C₁₂H₂₀Cl₂PtS₂ (P2₁/c, No. 14)
functional: r2SCAN+rVV10
distance to the convex hull: 73 meV/atom
cohesive energy of the solid: 4.35 eV per atom
density: 2.27 g cm⁻³
ΔE_f with SOC: -0.186 eV per atom

Sm₃Co₄Ge₁₃ (Pm3̄n, No. 223)
functional: r2SCAN
ΔE_f: -0.32 eV per atom

Ca₂Sc₂Si₂O (I4/mmm, No. 139)
functional: HSE06
calculated energy band gap: 0.00 eV

Ca₂Pt₇AlAs₃ (I4̄m2, No. 119)
functional: r2SCAN
principal EFG component V_zz at the Ca site: 1.20 ×10²¹ V/m²
asymmetry parameter of the electric field gradient at Ca: 0.68
magnitude of the Ca quadrupole coupling constant: 1.19 MHz
highest-frequency Ca NQR line: 0.242 MHz
principal EFG component V_zz at the Al site: -0.29 ×10²¹ V/m²
asymmetry parameter of the electric field gradient at Al: 0.00

Ra₃PoSe₂ (P3̄m1, No. 164)
functional: r2SCAN shifted to the HSE06 gap + spin-orbit coupling
calculated blueshift of the absorption onset from the bandgap: 0.27 eV
energy at which direct absorption first reaches 10 per micrometre: 2.87 eV
direct optical absorption coefficient α at λ = 589 nm: 2.9 per μm
η_max of an ideal 0.5 μm thick solar cell (direct transitions only): 19.1 %

Co₂Te₃O₇(SeO₃) (Pnma, No. 62)
functional: r2SCAN+U shifted to the HSE06 gap
static index of refraction (electronic only): 2.08
electronic contribution to the dielectric constant: 4.31
real part of the complex refractive index at 589 nm: 2.15
Δn(λ → ∞): 0.121
double refraction for 589 nm light: 0.141
Abbe no.: 21

Ba₂ScO₃ (Immm, No. 71), [001] axis strained uniaxially by -0.75%
functional: HSE06
lowest optical phonon frequency at Γ (imaginary shown as negative): 82.10 1/cm

C₁₃H₁₁BF₂N₂O (P1̄, No. 2)
functional: r2SCAN+rVV10
per-atom electron population of the occupied C(2p) states: 2.8
VBM-referenced center of mass of the occupied C 2p partial DOS: -5.14 eV
per-atom electron population of the occupied H(1s) states: 0.7
VBM-referenced center of mass of the occupied H 1s partial DOS: -5.66 eV
per-atom electron population of the occupied B(2p) states: 1.0
VBM-referenced center of mass of the occupied B 2p partial DOS: -6.84 eV

TlCuPO₄ (C2/c, No. 15), neutral thallium vacancy, under thallium-rich conditions
functional: r2SCAN
unrelaxed formation energy E_f: 3.33 eV

Ag3TiBr2F6 (C2/m)
functional: HSE06
maximum absolute local magnetic moment on Ag (atomic-sphere integration): 0.38 μ_B
maximum absolute local magnetic moment on Br (atomic-sphere integration): 0.15 μ_B

amorphous Al70Zr19Hf11 oxide
functional: r2SCAN+rVV10
remark: a learned potential made the glass
density: 4.557 g cm⁻³
modulus of elasticity: 152.765 GPa
average coordination number of the cations: 5.158
bond length (mean): 1.922 Å
formation energy per atom (E_form): -3.370 eV per atom

La2SiO4Se (Pbcm)
functional: r2SCAN
remark: without LO-TO splitting
highest Γ-point phonon frequency: 948 1/cm

Na₂Ba₂UO₂S₄ (P1̄, No. 2), magnesium incorporated on the sodium sublattice
functional: r2SCAN with HSE06 band edges
remark: further charges may be stable
luminescence band width at 300 K for capture of a hole by the defect with charge 0: 0.42 eV

Mg₆AgZn (I4/mmm, No. 139)
functional: r2SCAN
partial DOS of Ag 4d states at E_F per eV and Ag atom: 0.025
partial DOS of Zn 3d states at E_F per eV and Zn atom: 0.004

Li₂Nb₄O₁₁ (C2/m, No. 12)
functional: r2SCAN+rVV10
electron effective mass m_e* along the b direction: 0.69 mₑ
conduction-band effective mass normal to the (001) plane: 2.7 mₑ

TiV₃Sb₂(PO₄)₆ (P1, No. 1)
functional: r2SCAN+U
electron density-of-states effective mass: 9.1 mₑ
effective DOS N_c (T = 300 K): 6.9e+20 cm^-3
energy separation to the next conduction band of the same spin: 0.01 eV
energy separation to the opposite-spin conduction band minimum: 0.87 eV
hole DOS effective mass: 10 mₑ
effective density of states in the valence band at 300 K: 8.3e+20 cm^-3

KTlGeO4 (P21/m)
functional: r2SCAN
atomic volume: 16.3 Å³ per atom

C₂H₇NS (Cc, No. 9)
functional: HSE06+BSE
electron–hole binding energy of the lowest direct excitonic state: 1.096 eV
photon energy of the first optically allowed exciton resonance: 4.279 eV
refractive index n at 589 nm with electron-hole interaction: 1.845

Ba₅GaBr₅ (C2/m, No. 12)
functional: r2SCAN+rVV10
color coordinate L*: 48
CIELAB a* (+ red, − green): 2
CIELAB b*: 8
metric chroma C*_ab: 8

InGa₃P₂Sb₂ (P3m1, No. 156)
functional: optB88-vdW
electronic density of states near the Fermi level (within about 0.2 eV): 0.047 states/eV per atom

amorphous 88.9HfO₂·11.1Ta₂O₅
functional: r2SCAN+rVV10
remark: a learned potential made the glass
density: 9.01 g cm⁻³

Sn(100)/HfSiO₄(100) stack
functional: r2SCAN+rVV10
remark: this method failed a lab check: a work of adhesion's change between two substrates
ideal work of separation: 0.70 J/m2
W_ad (capped at 2γ_metal): 0.70 J/m2
contact angle: 80 deg

MoCo₃Pt₄ (I4/mmm, No. 139)
functional: PBEsol+DMFT
largest paramagnetic-state d-shell local moment at long times: 1.490 μ_B
maximum instantaneous local moment of a d shell: 1.860 μ_B
mass enhancement m*/m: 3.233

MnCo₃Si₄ (R3, No. 146)
functional: r2SCAN + spin-orbit coupling
local orbital moment on Mn for spin quantisation along the c axis: -0.008 μ_B
Mn orbital moment for magnetization along the a axis: -0.002 μ_B